Calculated properties

DFT-r2SCAN gives LaAg10Zn2 (Fmmm) a bulk modulus of 93 GPa.
DFT-r2SCAN predicts that La2IrAgAu (P4/nmm) has a unscreened plasma energy of free electrons of 3.84 eV, a least unscreened plasma energy over polarisations of 2.73 eV, a lowest plasmon of 10.78 eV, a plasmonic quality −ε1/ε2 at 633 nm of 0.33, a sunlight absorbed by an opaque piece of 44 % and a daylight through a 10 nm film of 32 %.
DFT-r2SCAN predicts that a cubic Ti3TaN4(1 1 0) slab (Pm-3m) (terminated by half a layer of Ti2N2, with TiTaN2 beneath) has a tensile surface stress averaged over directions of 3.2 N/m.
DFT-HSE06 gives orthorhombic K3InP2 (Ibam) a formation energy of -0.45 eV per atom.
r2SCAN+rVV10 gives RaAgAmTe3 (Cmcm) a net magnetic moment of 0.00 μB per atom.
r2SCAN+U predicts that orthorhombic W4O10(PO4) (P2_12_12_1) has a net spin moment (with spin-orbit coupling) of 0.85 μB per formula unit.
r2SCAN+rVV10 gives non-crystalline AsTeSe (atomic ratio As:Te:Se = 13:39:48) (remark: a learned potential made the glass) a static dielectric constant of 27.2.
DFT-r2SCAN gives V2WCr2 (Cmcm) a magnetisation of 0.085 T and a spin polarisation at Fermi level of -25 %.
DFT-r2SCAN predicts that monoclinic Ba4RhAg (C2/c) has a states at the Fermi level per eV per atom of its element (Ba 5d) of 0.31, a states at the Fermi level per eV per atom of its element (Rh 4d) of 0.073 and a states at the Fermi level per eV per atom of its element (Ag 4d) of 0.008.
r2SCAN+rVV10 predicts that ScAsSe3 (I4/m) has a density of 4.05 g/cm³ and a cohesive energy of 4.04 eV/atom.
r2SCAN+rVV10 gives rhombohedral Y2N (R-3m) a colour CIELAB (L*) of 68, a colour CIELAB (a*) of 1, a colour CIELAB (b*) of 22 and a colour CIELAB (C*) of 22.
DFT-r2SCAN gives rhombohedral Ca2Pd15Ag2 (R-3m) a states at the Fermi level of 1.00 per eV per atom.
r2SCAN+rVV10 gives Tl3BiCl6 (P42/m) a mean electron effective mass of 0.55 electron masses.
DFT-r2SCAN gives hexagonal SrAgP (P6_3/mmc) (temp. 300 K) a lattice thermal conductivity (a) of 4.0 W/(m K), a lattice thermal conductivity (b) of 4.0 W/(m K) and a lattice thermal conductivity (c) of 3.2 W/(m K).
r2SCAN + SOC predicts that free carriers (electrons) in rhombohedral WMoO6 (R3m) has a Seebeck coefficient at 600 K (doping 1e+18 per cm³) of -699 μV/K, a Seebeck coefficient at 600 K (doping 1e+19 per cm³) of -501 μV/K, a Seebeck coefficient at 600 K (doping 1e+20 per cm³) of -306 μV/K and a Seebeck coefficient at 600 K (doping 1e+21 per cm³) of -143 μV/K.
r2SCAN with HSE06 band edges gives crystalline Ta3Mo/a-Al2O3, with 7 O/nm² at the interface (remark: a learned potential made the glass; doubtful) a hole barrier of 4.144 eV.